Simulation summary

Within DFT (r2SCAN), TaCo4Ga3 (I4/mmm, no. 139) is found to have a net magnetic moment of 2.68 μB/formula unit.
A-site-ordered perovskite LaCu3Fe4O12 was studied in PBE+U, where its net magnetic moment equals 0.00 μB/formula unit.
ScIr2O6 (P-31m) was studied in DFT (r2SCAN), where its net magnetic moment equals 0.00 μB/formula unit.
MoNOF7 (R3m, no. 160) was studied in r2SCAN+rVV10, where its net magnetic moment equals 0.00 μB/formula unit.
Within HSE06+D3, AgIn2AsSe2 (I-4m2, no. 119) is found to have a net magnetic moment of 0.00 μB/formula unit.
U6ON5 (C2/m) was studied in DFT (r2SCAN), where its net magnetic moment equals 0.00 μB/formula unit.
Within HSEsol, V2IrTe6 (C2/m, no. 12) (remark: other calculations of this phase find no net moment) is found to have a net magnetic moment of 3.69 μB/formula unit.
KIF4 (I4/mcm) was studied in DFT (r2SCAN), where its net magnetic moment equals 0.00 μB/formula unit.
Within DFT (r2SCAN), Ni5Zn (Cmmm, no. 65) is found to have a net magnetic moment of 2.76 μB/formula unit.
Within MS-B86bl, Y2MnCuSi4 (Amm2, no. 38) (remark: another spin order may be lower) is found to have a net magnetic moment of 2.33 μB/formula unit.
Within DFT (r2SCAN), Na3Sc3Te2Se4 (R3m, no. 160) is found to have a net magnetic moment of 0.00 μB/formula unit.
Within DFT (r2SCAN), LaSnSbO6 (P312, no. 149) is found to have a net magnetic moment of 0.00 μB/formula unit.
RbZr2OTeSe (P4/mmm, no. 123) was studied in r2SCAN+rVV10, where its net magnetic moment equals 0.00 μB/formula unit.
Within DFT (r2SCAN), Ca2GaGe3 (P6_3/mmc, no. 194) is found to have a net magnetic moment of 0.00 μB/formula unit.
In2AlO4 (R-3m) was studied in DFT (r2SCAN), where its net magnetic moment equals 0.00 μB/formula unit.
Within r2SCAN+rVV10, PaOBrF2 (Pnma, no. 62) is found to have a net magnetic moment of 0.00 μB/formula unit.
CoTaO4 (P2_1/c, no. 14) was studied in r2SCAN+rVV10 (remark: the magnetic order is undecided), where its net magnetic moment equals 0.00 μB/formula unit.
1T-VSe2 was studied in DFT (r2SCAN), where its net magnetic moment equals 1.08 μB/formula unit.
Within DFT (r2SCAN), CoCr2O5 (P21) is found to have a net magnetic moment of 0.00 μB/formula unit.
Ba5In (P4/mmm, no. 123) was studied in DFT (r2SCAN), where its net magnetic moment equals 0.00 μB/formula unit.
BaMg5Zn2 (Immm, no. 71) was studied in DFT (r2SCAN), where its net magnetic moment equals 0.00 μB/formula unit.
Within optB86b-vdW, CuAl5 (Cmcm, no. 63) is found to have a net magnetic moment of 0.00 μB/formula unit.
BeC2N4H2 (I-4, no. 82) was studied in DFT (PBE), where its net magnetic moment equals 0.00 μB/formula unit.
Ta5Mn4Fe (P4/mmm, no. 123) was studied in HISS, where its net magnetic moment equals 1.02 μB/formula unit.
Within OFR2, L12 MnPt3 (Pm-3m) is found to have a net magnetic moment of 4.24 μB/formula unit.
C15 CaNi2 (Fd-3m, no. 227) was studied in DFT (r2SCAN) (remark: the magnetic order is undecided), where its net magnetic moment equals 0.4 μB/formula unit.
Within DFT (PBE), KPb2 (I4/mcm, no. 140) is found to have a net magnetic moment of 0.00 μB/formula unit.
Lu2Hf2O7 (Cm, no. 8) was studied in hybrid DFT (HSE06), where its net magnetic moment equals 0.00 μB/formula unit.
AcCoAsO6 (C2, no. 5) was studied in r2SCAN+U, where its net magnetic moment equals 0.00 μB/formula unit.
LaRu2SnN (Cmcm, no. 63) was studied in DFT (r2SCAN), where its net magnetic moment equals 0.00 μB/formula unit.
Within hybrid DFT (HSE06), LiBO2 (R-3m, no. 166) is found to have a net magnetic moment of 0.00 μB/formula unit.
KNiRuCl6 (P312) was studied in r2SCAN+U+rVV10, where its net magnetic moment equals 0.00 μB/formula unit.